Task: estimate the r2SCAN with HSE06 band edges result for Ru in contact with AlGaN₂ (0001) (remark: this method failed its lab check).
Answer: φ_Bn 2.46 eV and φ_Bp 1.72 eV

Task: estimate the r2SCAN+rVV10 with HSE06 band edges result for monoclinic CuAl (101̄) deposited on cubic ZnS (110) (remark: this method failed a lab check: a barrier's change between two metals on one substrate).
Answer: φ_Bn 1.39 eV and φ_Bp 2.01 eV

Q: What does r2SCAN+rVV10 with HSE06 band edges give for bcc Na (110) deposited on trigonal CaZn₂As₂ (0001) (remark: this method failed a lab check: a barrier's change between two metals on one substrate)?
A: The φ_Bn is 0.488 eV and the φ_Bp is 0.726 eV.

Q: What does r2SCAN+rVV10 with HSE06 band edges give for antiperovskite Ti₃AlN (100) deposited on tetragonal NaMgAs (001) (remark: this method failed a lab check: a barrier's change between two metals on one substrate)?
A: The φ_Bn is 0.31 eV and the φ_Bp is 1.45 eV.

Q: What does r2SCAN+rVV10 with HSE06 band edges give for cubic RuAl (100) deposited on hexagonal perovskite Ba₅Nb₄O₁₅ (0001) (remark: this method failed a lab check: a barrier's change between two metals on one substrate)?
A: The φ_Bn is 0.22 eV and the φ_Bp is 3.88 eV.

Task: estimate the r2SCAN+rVV10 with HSE06 band edges result for a V (110) coating on olivine-structured Mg₂SiO₄ (100).
Answer: φ_Bn 2.36 eV

Q: What does r2SCAN with hybrid band edges give for a film of Hf₂Nb₂O₉ on GaN (remark: a learned potential made the glass; this method failed a lab check: barrier for electrons)?
A: The conduction-band edge of Hf₂Nb₂O₉ above that of GaN is 1.135 eV.

Q: What does r2SCAN+rVV10 with HSE06 band edges give for a TiN (001) coating on β-YF3-structured YF₃ (111)?
A: The φ_Bn is 2.52 eV.

Q: What does r2SCAN+rVV10 with HSE06 band edges give for Fm-3m Au(100) on Pm-3m BaZrO3(100) (remark: this method failed a lab check: a barrier's change between two metals on one substrate)?
A: The φ_Bn is 1.98 eV and the φ_Bp is 2.70 eV.

Q: What does r2SCAN with hybrid band edges give for a film of Y₀.₉Ge₀.₁O₁.₅₅ on SiGe₃ (remark: a learned potential made the glass; this method failed its lab check)?
A: The conduction-band edge of Y₀.₉Ge₀.₁O₁.₅₅ above that of SiGe₃ is 1.948 eV and the valence-band edge of SiGe₃ above that of Y₀.₉Ge₀.₁O₁.₅₅ is 2.901 eV.

Q: What does r2SCAN+rVV10 with HSE06 band edges give for P213 RhSi(110) on Pbam Ca2SnO4(101), fit 2 (remark: this method failed a lab check: a barrier's change between two metals on one substrate)?
A: The φ_Bn is 1.44 eV and the φ_Bp is 3.04 eV.

Q: What does r2SCAN+rVV10 with HSE06 band edges give for fcc Pd (110) deposited on hexagonal CaP (101̄0) (remark: this method failed a lab check: a barrier's change between two metals on one substrate)?
A: The φ_Bn is 0.483 eV and the φ_Bp is 0.544 eV.

Q: What does r2SCAN with hybrid band edges give for a film of Nb₀.₇Er₀.₃O₂.₂ on 4H-SiC (remark: a learned potential made the glass; this method failed a lab check: barrier for electrons; 4f levels left out)?
A: The conduction-band edge of Nb₀.₇Er₀.₃O₂.₂ above that of 4H-SiC is -0.368 eV.

Task: estimate the r2SCAN+rVV10 with HSE06 band edges result for fcc Al (100) deposited on hexagonal MgTe (101̄0), coincidence cell 3 (remark: this method failed a lab check: a barrier's change between two metals on one substrate).
Answer: φ_Bn 1.59 eV and φ_Bp 1.52 eV

Task: estimate the r2SCAN with HSE06 band edges result for NbC on diamond(110) (remark: this method failed its lab check).
Answer: φ_Bn 4.37 eV and φ_Bp 0.93 eV

Task: estimate the r2SCAN+rVV10 with HSE06 band edges result for cubic TiW (110) [bcc (110)] deposited on orthorhombic Rb₂PtS₂ (011) (remark: this method failed a lab check: a barrier's change between two metals on one substrate).
Answer: φ_Bn 0.830 eV and φ_Bp 1.58 eV

Task: estimate the r2SCAN+rVV10 with HSE06 band edges result for I41md TaP(103) on P4/nmm PrSF(001) (remark: this method failed a lab check: a barrier's change between two metals on one substrate; 4f levels left out).
Answer: φ_Bn -0.06 eV and φ_Bp 2.14 eV

Q: What does r2SCAN+rVV10 with HSE06 band edges give for GeSe monolayer in contact with Ti (112̄0) (remark: the sheet didn't stay whole; this method failed a lab check: a barrier's change between two contacts, against spectra)?
A: The φ_Bn is 1.15 eV and the φ_Bp is 0.724 eV.

Q: What does r2SCAN with HSE06 band edges give for ZrSi₂ in contact with AlAs (110) (remark: this method failed a lab check: a barrier's change between two contacts on one III–V crystal; this method failed a lab check: a barrier's change between two nitrides or other such compounds on Si or Ge)?
A: The φ_Bn is 0.83 eV and the φ_Bp is 1.17 eV.

Q: What does r2SCAN with HSE06 band edges give for TaB₂ in contact with AlP (110) (remark: this method failed a lab check: a barrier's change between two contacts on one III–V crystal; this method failed a lab check: a barrier's change between two nitrides or other such compounds on Si or Ge)?
A: The φ_Bn is 0.613 eV and the φ_Bp is 1.65 eV.

Task: estimate the r2SCAN+rVV10 with HSE06 band edges result for monoclinic HfTe₃ (001) deposited on orthorhombic AlInN₂ (100) [wurtzite (11-20)] (remark: this method failed a lab check: a barrier's change between two metals on one substrate).
Answer: φ_Bn 1.72 eV and φ_Bp 0.79 eV

Task: estimate the r2SCAN+rVV10 with HSE06 band edges result for TiSi₂ (021) (Cmcm) deposited on orthorhombic GeSe (100) (remark: this method failed a lab check: a barrier's change between two metals on one substrate).
Answer: φ_Bn 0.74 eV and φ_Bp 0.59 eV

Task: estimate the r2SCAN with HSE06 band edges result for PdCoO₂ in contact with SiGe (001) (remark: this method failed its lab check).
Answer: φ_Bn 0.30 eV and φ_Bp 0.73 eV

Task: estimate the r2SCAN+rVV10 with HSE06 band edges result for a Fe (110) coating on B-type pentoxide-structured Nb₂O₅ (111).
Answer: φ_Bn 0.42 eV